Computed values

Calculations on sodium indate (NaInO2) [R-3m] with DFT (r2SCAN) yield an electron–LO-phonon coupling constant αe of 1.41, a stabilisation energy of the electron polaron of 94 meV, a polaron mass for electrons of 0.39 m0, an αh of 4.84, an E_bind of the hole polaron of 338 meV and a polaron mass for holes of 16 m0.

Calculations on BiSb3Te6 [R-3m] with optB86b-vdW yield a crystal density of 6.72 g/cm3, a decomposition energy (negative if stable) of -3 meV/atom and a D(EF) of 0.00 per eV per atom.

Calculations on Ti substituting for Ba in cubic perovskite BaMoO3 [Pm-3m] (1 in 8) with DFT (r2SCAN) (remark: doubtful: the cell's symmetry or starting geometry may have kept it from a lower structure) yield a unit-cell parameter a of 4.020 Å, an average nearest-neighbor distance at the 12-coordinate dopant site of 2.786 Å and a lattice volume change on a per-atom basis of -1.330 %.

Calculations on Ru2Al3 [I4/mmm] with DFT-PBEsol yield an E_form of -0.68 eV/atom.

With DFT (r2SCAN), we obtain for MoRh3Zn2 [P4/mmm] an average partial charge on molybdenum by Bader partitioning of 0.82 e, an average partial charge on rhodium by Bader partitioning of -0.55 e and an average partial charge on zinc by Bader partitioning of 0.42 e.

With r²SCAN+rVV10, we obtain for PdZr2Te4 [C2/m] a 4d-projected electron count per Pd site in the occupied bands of 9.4, a mean energy of the filled palladium 4d states measured from the Fermi level of -2.92 eV, a 4d-projected electron count per Zr site in the occupied bands of 3.0, a mean energy of the filled zirconium 4d states measured from the Fermi level of -2.85 eV, a 5s-projected electron count per Te site in the occupied bands of 1.8 and a mean energy of the filled tellurium 5s states measured from the Fermi level of -11.73 eV.

With DFT (r2SCAN), we obtain for Sr3Pt4Ge4 [Immm] an absorption cross section per particle volume (C_abs/V) for a small sphere immersed in water, 400 to 700 nm of 26 μm²/μm³ and an absorption cross section per particle volume (C_abs/V) for a small sphere immersed in water, 700 to 1350 nm of 9.3 μm²/μm³.

Calculations on Sr2EuAl [P4mm] with SevenNet-0 (machine-learned potential) yield a lowest Γ-point phonon frequency excluding acoustic modes (imaginary reported as negative) of 45.21 cm^-1.

Calculations on the Sn_C–C_i center in cubic diamond (carbon) with hybrid DFT (HSE06) (remark: Sn_C–C_i(+1) may not be converged; shallow levels aren't counted) yield a highest thermodynamically stable charge state of 1 e.

Calculations on Pm-3m ScAl3(100) deposited on Pnma Mg2SiO4(101) with r²SCAN+rVV10 (remark: this method failed a lab check: work of separation) yield an ideal work of separation of 1.40 J/m^2.

With DFT (r2SCAN), we obtain for Y3Co8 [Im-3m] an average QTAIM atomic volume of Y of 15.8 Å³ and an average QTAIM atomic volume of Co of 14.9 Å³.

With r²SCAN+rVV10, we obtain for Sr5Sn2As6 [Pbam] (at 600 K) a phononic part of the thermal conductivity for heat flow along the crystallographic a axis of 0.77 W/m-K, a lattice thermal conductivity along the b axis of 0.76 W/m-K and a lattice thermal conductivity along [001] of 1.5 W/m-K.

With r²SCAN shifted to the HSE06 gap+SOC, we obtain for CaBi2O4 [Fdd2] a computed onset–gap separation (E_onset − E_gap) of 0.30 eV, an energy at which direct absorption first reaches 10 per micrometre of 2.75 eV, a linear absorption coefficient (direct transitions, 589 nm) of 2.8 per μm and a η_max of an ideal 0.5 μm thick solar cell (direct transitions only) of 20.1 %.

Calculations on GaVO4 [P21/c] with DFT (r2SCAN) yield a shear modulus of elasticity of 28 GPa and a Young's modulus of 72 GPa.

Calculations on Fm-3m SrO(100) deposited on P6_3mc BeO(10-10) with r²SCAN+rVV10 yield an ideal work of separation of 0.77 J/m^2, a shortest nearest-neighbor distance across the interface of 1.63 Å and an interface dipole potential step ΔV of -2.06 eV.

Calculations on I_O in a-O62.5Al25Hf12.5 with hybrid DFT (HSE06) (remark: this method failed its lab check; a learned potential made the glass; the carrier often lies away from the defect) yield a SD of the (+1/0) level above EV over sites of 0.47 eV.